Within r²SCAN+U, Pb2V3O9 in #1 is found to have an E_above_hull of 2 meV per atom, a D_calc of 6.18 g/cm3 and a ΔHf (incl. SOC) of -2.128 eV atom⁻¹.